Formula & Space group & System & Method & Remark & Result \\
\hline
HfPd2Pt & No. 139 & - & r²SCAN & - & E_hull 77 meV per atom; cohesive energy per atom 5.97 eV atom⁻¹; DOS at the Fermi level 0.33 per eV per atom; band value of the electronic specific heat coefficient 3.16 mJ/(mol K²); ρ_calc 15.21 g/cm^3; formation energy with SOC -0.892 eV atom⁻¹ \\
Na3NpO4 & No. 69 & - & r²SCAN & - & S_vib(50 K) 14.4 J/(mol K); S_vib(100 K) 49.6 J/(mol K); S_vib(200 K) 126.4 J/(mol K); S_vib(298 K) 189.6 J/(mol K); S_vib(600 K) 316.0 J/(mol K); S_vib(1000 K) 415.2 J/(mol K) \\
Rh3AgGa2 & No. 10 & - & PBEsol+DMFT & - & γ 9.816 mJ/(mol K²) \\
Ta2WGe6 & No. 21 & - & r²SCAN & - & E_hull 90 meV per atom; cohesive energy per atom 5.30 eV atom⁻¹; DOS at the Fermi level 0.25 per eV per atom; band value of the electronic specific heat coefficient 5.40 mJ/(mol K²); ρ_calc 11.53 g/cm^3; formation energy with SOC -0.050 eV atom⁻¹ \\
ZrRhCuIn & No. 216 & - & r²SCAN & - & E_hull 48 meV per atom; cohesive energy per atom 4.87 eV atom⁻¹; DOS at the Fermi level 0.65 per eV per atom; band value of the electronic specific heat coefficient 6.16 mJ/(mol K²); ρ_calc 9.22 g/cm^3 \\
ScZr4Pt5Sn5 & No. 160 & - & r²SCAN & - & E_hull 5 meV per atom; cohesive energy per atom 5.91 eV atom⁻¹; DOS at the Fermi level 0.29 per eV per atom; band value of the electronic specific heat coefficient 10.3 mJ/(mol K²); ρ_calc 10.12 g/cm^3; formation energy with SOC -1.135 eV atom⁻¹ \\
Sr3Al2MoO9 & No. 164 & - & r²SCAN & - & S_vib(50 K) 14 J/(mol K); S_vib(100 K) 63 J/(mol K); S_vib(200 K) 180 J/(mol K); S_vib(298 K) 282 J/(mol K); S_vib(600 K) 506 J/(mol K); S_vib(1000 K) 687 J/(mol K) \\
ErAgSi & No. 189 & - & r²SCAN & - & E_hull 0.0 meV per atom; DOS at the Fermi level 0.13 per eV per atom; band value of the electronic specific heat coefficient 0.90 mJ/(mol K²); ρ_calc 8.65 g/cm^3 \\
Cu4SnP10 & No. 160 & - & r²SCAN & - & isochoric molar heat capacity at 50 K 74 J/(mol K); isochoric molar heat capacity at 100 K 159 J/(mol K); isochoric molar heat capacity at 200 K 270 J/(mol K); isochoric molar heat capacity at 298 K 318 J/(mol K); isochoric molar heat capacity at 600 K 358 J/(mol K); isochoric molar heat capacity at 1000 K 369 J/(mol K) \\
RbMgScCl6 & No. 163 & - & r2SCAN+rVV10 & - & S_vib(50 K) 53.1 J/(mol K); S_vib(100 K) 127.8 J/(mol K); S_vib(200 K) 245.7 J/(mol K); S_vib(298 K) 326.7 J/(mol K); S_vib(600 K) 477.9 J/(mol K); S_vib(1000 K) 591.3 J/(mol K) \\
SrMoS3 & No. 221 & at 6 GPa & PBEsol+DMFT & - & γ 7.190 mJ/(mol K²) \\
Zn4H2SCl4 & No. 36 & - & r2SCAN, harmonic, at constant volume & - & molar heat capacity at constant volume at 298 K (harmonic, r²SCAN) 222 J/(mol K) \\
Ag3ZnGa6 & No. 164 & - & r²SCAN & - & E_hull 81 meV per atom; cohesive energy per atom 2.65 eV atom⁻¹; DOS at the Fermi level 0.28 per eV per atom; band value of the electronic specific heat coefficient 6.6 mJ/(mol K²); ρ_calc 7.92 g/cm^3 \\
Ni5Au & Cmmm & - & r²SCAN & - & E_hull 82 meV per atom; cohesive energy per atom 4.37 eV atom⁻¹; DOS at the Fermi level 1.36 per eV per atom; band value of the electronic specific heat coefficient 19.20 mJ/(mol K²); ρ_calc 11.58 g/cm^3; formation energy with SOC 0.068 eV atom⁻¹ \\
NaTl3Cu4Te2O12 & C2/m & - & r²SCAN & - & isochoric molar heat capacity at 50 K 123 J/(mol K); isochoric molar heat capacity at 100 K 224 J/(mol K); isochoric molar heat capacity at 200 K 365 J/(mol K); isochoric molar heat capacity at 298 K 442 J/(mol K); isochoric molar heat capacity at 600 K 517 J/(mol K); isochoric molar heat capacity at 1000 K 537 J/(mol K) \\
RhAl & No. 123 & - & PET-OMAD-S (machine-learned potential) & - & αV/3 (300 K) 9.485 ppm/°C; thermodynamic Grüneisen parameter γth at 300 K 1.913; constant-pressure heat capacity at 300 K 45.40 J/(mol K); third-law entropy at 298.15 K 51.02 J/(mol K) \\
RhPt6Cu5 & No. 71 & - & r²SCAN & - & E_hull 36 meV per atom; cohesive energy per atom 5.04 eV atom⁻¹; DOS at the Fermi level 0.89 per eV per atom; band value of the electronic specific heat coefficient 25.2 mJ/(mol K²); ρ_calc 16.09 g/cm^3; formation energy with SOC -0.116 eV atom⁻¹ \\
MnCo2Al3 & No. 123 & - & r²SCAN & - & E_hull 15 meV per atom; cohesive energy per atom 4.36 eV atom⁻¹; DOS at the Fermi level 0.30 per eV per atom; band value of the electronic specific heat coefficient 4.20 mJ/(mol K²); ρ_calc 5.84 g/cm^3 \\
CdSnBi2 & I-42d & - & r2SCAN+rVV10 & - & E_hull 82 meV per atom; cohesive energy per atom 2.39 eV atom⁻¹; DOS at the Fermi level 0.04 per eV per atom; band value of the electronic specific heat coefficient 0.40 mJ/(mol K²); ρ_calc 7.18 g/cm^3; formation energy with SOC 0.084 eV atom⁻¹ \\
TiInSeS & No. 160 & on the lattice of ZrInSeS & PBEsol+DMFT & - & γ 11.316 mJ/(mol K²) \\
Cr2InC & No. 194 & - & PBEsol+DMFT & - & γ 14.872 mJ/(mol K²) \\
SrAg2S2 & P-3m1 & - & r²SCAN & - & third-law entropy at 298.15 K 205.20 J/(mol K) \\
amorphous Ni44Ti27Al19P10 & - & - & r²SCAN & a learned potential made the glass; some cells are partly ordered & phonon entropy at 300 K 3.32 k_B per atom; E_ZPE 41.4 meV per atom \\
V2Mn4GeSi & No. 123 & P4/mmm order with 100% unlike pairs & PBEsol+DMFT & - & γ 24.608 mJ/(mol K²) \\
Sc2Rh5AgB2 & P4/mbm & - & r²SCAN & - & E_hull 35 meV per atom; cohesive energy per atom 5.76 eV atom⁻¹; DOS at the Fermi level 0.48 per eV per atom; band value of the electronic specific heat coefficient 11.2 mJ/(mol K²); ρ_calc 8.95 g/cm^3 \\
LaBiSb & No. 63 & - & r2SCAN+rVV10 & - & E_hull 88 meV per atom; cohesive energy per atom 4.12 eV atom⁻¹; DOS at the Fermi level 0.44 per eV per atom; band value of the electronic specific heat coefficient 3.12 mJ/(mol K²); ρ_calc 8.48 g/cm^3; formation energy with SOC -0.934 eV atom⁻¹ \\
HfNiBi & No. 216 & -1.5% biaxial strain in the (110) plane & PBEsol+DMFT & - & γ 3.921 mJ/(mol K²) \\
beta-ReCl4 & No. 13 & - & r2SCAN+rVV10 & - & S_vib(50 K) 23.0 J/(mol K); S_vib(100 K) 59.5 J/(mol K); S_vib(200 K) 120.5 J/(mol K); S_vib(298 K) 164.0 J/(mol K); S_vib(600 K) 246.5 J/(mol K); S_vib(1000 K) 309.5 J/(mol K) \\
W2Cr(001) & No. 139 & 13.7 Å film & PBEsol+DMFT & - & γ 8.145 mJ/(mol K²) \\
ZrMoZn4 & No. 216 & - & PBEsol+DMFT & - & γ 6.018 mJ/(mol K²) \\
MgHgS2 & No. 8 & - & r²SCAN & - & S_vib(50 K) 28.8 J/(mol K); S_vib(100 K) 57.6 J/(mol K); S_vib(200 K) 105.6 J/(mol K); S_vib(298 K) 140.0 J/(mol K); S_vib(600 K) 206.4 J/(mol K); S_vib(1000 K) 256.4 J/(mol K) \\
Ca2Rh3Zn & No. 166 & - & PBEsol+DMFT & - & γ 9.228 mJ/(mol K²) \\